First-principles data

Al2VO3(OH)3 (Pnma) by r²SCAN+U+rVV10 (remark: the magnetic order is undecided) => maximum atomic magnetic moment μ$_{max}$ 1.52 μB, saturation magnetization 0.25 T
iron sesquioxide (P4$_{2}$/m) by r²SCAN+U => maximum atomic magnetic moment μ$_{max}$ 3.77 μB, saturation magnetization 0.00 T, ferromagnetic stabilization energy relative to the lowest competing magnetic order -297 meV per magnetic atom; vs experimental value: Fe2O3 (maghemite): saturation magnetisation = 0.54 T; Fe2O3 (α, corundum, R-3c): ordered moment = 5 μB (for Fe)